Calculated properties

Mg₃CoO₆ in R3̄, on the lattice of Mg3IrO6 by DFT (PBEsol) → spin polarization P close to the Fermi level -77.77 %, maximum site-projected spin moment 1.422 μ_B
La₂CrCu₃P₄ in P4̄m2 by DFT (PBEsol) → spin polarization P close to the Fermi level -5.44 %, maximum site-projected spin moment 2.870 μ_B